Calculated properties

Compound; Space group; Theory; Volume of the unit cell (Z = 2) [Å³]; Volume per atom [Å³]
CaSbN; #11; r²SCAN+D3(BJ)-ATM; 122.3; 20.39